DFT results

Task: estimate the DFT (r2SCAN) result for plattnerite (PbO2).
Answer: Pb 6s contribution to N(EF) in states per eV per Pb atom 0.004, Pb 6p contribution to N(EF) in states per eV per Pb atom 0.001 and O 2p contribution to N(EF) in states per eV per O atom 0.061

Q: What does DFT-PBEsol give for samarium nickel phosphide (SmNi2P2) (Fmmm, #69)?
A: The D(E) averaged from about 0.4 eV below to about 0.4 eV above EF is 1.724 states/eV per atom and the largest single-site spin moment (m_max) is 5.417 Bohr magnetons.

Task: estimate the DFT (r2SCAN) result for the Ca-Pt-Sn compound CaPt2Sn2 (P21/m, #11).
Answer: D(EF) with spin-orbit interaction 0.40 per eV per atom

Task: estimate the DFT (r2SCAN) result for Fe2Pt2Cu (C2/m).
Answer: plasma frequency 5.66 eV, root-mean-square Fermi velocity 6.01 ×10⁵ m/s, ρ0 × λ 11.0 ×10⁻¹⁶ Ω m², ħω_p,min 5.50 eV, maximum plasma energy ħω_p 5.80 eV and product of resistivity and electron mean free path along the most favourable axis 10.6 ×10⁻¹⁶ Ω m²

Task: estimate the DFT (LDA) result for SiBr4 (I-42m, #121).
Answer: computed band gap 3.71 eV

Q: What does DFT (r2SCAN) give for the Ca-Pd-Al compound Ca2Pd2Al (Immm, #71)?
A: The unscreened free-carrier plasma energy ħω_p is 4.52 eV, the lowest bare plasma energy over all polarisations is 2.74 eV, the lowest plasmon energy is 8.67 eV, the plasmonic figure of merit −ε′/ε″ at 633 nm is 0.79, the fraction of incident sunlight absorbed by an opaque specimen is 34 % and the VLT (10 nm film) is 45 %.

Task: estimate the DFT (r2SCAN) result for a delafossite CuCoO2(01-12) slab (spin polarisation off).
Answer: surface energy σ 1.30 J m⁻²

Q: What does DFT-PBEsol give for Ti5Se4 (I4/m)?
A: The bulk modulus is 94 GPa.